{"compound": "yttrium palladium arsenide (Y2Pd8As)", "space_group": "#123", "method": "r2SCAN", "electrons per atom (filled shells, As 4p)": 3.4, "band centre from the Fermi level (filled shells, As 4p) [eV]": -4.99}